Calculated properties

Q: What does vdW-DF3-opt1 give for ZnGeS2 [P3m1]?
A: The unit cell volume is 80.46 Å³ and the number of formula units Z is 1.

Q: What does GGA-PBEsol give for Pb3Zn17S17 [P3m1]?
A: The cell volume V is 754.1 Å³ and the number of atoms in the cell is 37.